Simulation summary

Sr$_{2}$NiZn$_{4}$Ga$_{3}$ (space group P$\bar{4}$m2) by r2SCAN → spectral width of the hyperbolic regime 0.00 eV, average interband ε₂ between 800 and 2500 nm 38
FeNi$_{2}$Cu (space group Pmmm) by r2SCAN → spectral width of the hyperbolic regime 0.00 eV, average interband ε₂ between 800 and 2500 nm 28
CaPdBi$_{2}$ (space group P4/nmm) by r2SCAN+rVV10 → spectral width of the hyperbolic regime 0.00 eV, average interband ε₂ between 800 and 2500 nm 44
K$_{2}$Zn$_{3}$ScF$_{12}$ (space group R$\bar{3}$m) by r2SCAN → spectral width of the hyperbolic regime 0.62 eV, average interband ε₂ between 800 and 2500 nm 1.4